Calculations on Al substituting for Mg (AlMg) in tetragonal Ag2MgSiTe4 [No. 121] (growth conditions most conducive to defect formation) with r2SCAN+rVV10 with HSE06 band edges yield a formation energy with Fermi level at valence band top (charge +1) of 0.10 eV, a formation energy with Fermi level at valence band top (charge 0) of 1.32 eV and a formation energy with Fermi level at valence band top (charge -3) of 6.25 eV.
Calculations on interstitial H (H_i) in orthorhombic BaY2Te4 [No. 62] (growth conditions most conducive to defect formation) with r2SCAN+rVV10 with HSE06 band edges yield a formation energy with Fermi level at valence band top (charge +1) of 1.21 eV and a formation energy with Fermi level at valence band top (charge -1) of 2.61 eV.
With r2SCAN with HSE06 band edges, we obtain for the Li vacancy (VLi) in trigonal LiInMo3O8 [No. 156] (growth conditions most conducive to defect formation) (remark: further charges may be stable) a formation energy with Fermi level at valence band top (charge 0) of 0.86 eV and a formation energy with Fermi level at valence band top (charge -1) of 1.65 eV.
With r2SCAN+rVV10 with HSE06 band edges, we obtain for the Ti vacancy (VTi) in monoclinic Hf2TiS6 [No. 12] (growth conditions most conducive to defect formation) a formation energy with Fermi level at valence band top (charge +2) of 1.77 eV, a formation energy with Fermi level at valence band top (charge +1) of 2.40 eV, a formation energy with Fermi level at valence band top (charge 0) of 2.48 eV and a formation energy with Fermi level at valence band top (charge -1) of 3.53 eV.
Calculations on Ag substituting for Cd (AgCd) in Suzuki phase Na6CdCl8 (growth conditions most conducive to defect formation) with r2SCAN with HSE06 band edges (remark: further charges may be stable) yield a formation energy with Fermi level at valence band top (charge +2) of 0.71 eV, a formation energy with Fermi level at valence band top (charge +1) of 0.05 eV, a formation energy with Fermi level at valence band top (charge 0) of 1.03 eV, a formation energy with Fermi level at valence band top (charge -1) of 3.30 eV and a formation energy with Fermi level at valence band top (charge -2) of 9.18 eV.
Calculations on Zr substituting for Al (ZrAl) in Y3Al5O12 garnet (Wyckoff position 16a at (0, 0, 0), chemical potentials most favourable to the defect) with r2SCAN with HSE06 band edges (remark: further charges may be stable) yield a formation energy with Fermi level at valence band top (charge +1) of -3.94 eV, a formation energy with Fermi level at valence band top (charge 0) of 1.37 eV and a formation energy with Fermi level at valence band top (charge -1) of 7.82 eV.
Calculations on the In vacancy (VIn) in cubic ordered In0.25Al0.75As [No. 215] (growth conditions most conducive to defect formation) with r2SCAN with HSE06 band edges yield a formation energy with Fermi level at valence band top (charge 0) of 3.26 eV.
With r2SCAN with HSE06 band edges, we obtain for antisite O on the F sublattice (OF) in orthorhombic Sc(TeO3)F [No. 52] (growth conditions most conducive to defect formation) (remark: further charges may be stable) a formation energy with Fermi level at valence band top (charge 0) of 1.55 eV and a formation energy with Fermi level at valence band top (charge -1) of 2.68 eV.
Calculations on interstitial O in delafossite CuAlO2 [R-3m] (in the growth that favours it most) with r2SCAN with HSE06 band edges yield a formation energy with Fermi level at valence band top (charge -1) of 4.15 eV and a formation energy with Fermi level at valence band top (charge -2) of 6.77 eV.
Calculations on O substituting for S (OS) in trigonal Pd3P2S8 [No. 164] (defect at 2d (1/3, 2/3, 0.6), optimal synthesis conditions for its formation) with r2SCAN+rVV10 with HSE06 band edges yield a formation energy with Fermi level at valence band top (charge 0) of 0.30 eV and a formation energy with Fermi level at valence band top (charge -2) of 6.41 eV.
With r2SCAN with HSE06 band edges, we obtain for Ta substituting for Ga (TaGa) in cubic GaAs (growth conditions most conducive to defect formation) a formation energy with Fermi level at valence band top (charge +2) of 1.93 eV, a formation energy with Fermi level at valence band top (charge +1) of 2.10 eV, a formation energy with Fermi level at valence band top (charge 0) of 2.63 eV and a formation energy with Fermi level at valence band top (charge -1) of 4.41 eV.
Calculations on Sn substituting for Bi (SnBi) in rhombohedral LuBi3O6 [No. 148] (growth conditions most conducive to defect formation) with r2SCAN with HSE06 band edges yield a formation energy with Fermi level at valence band top (charge -1) of 3.37 eV.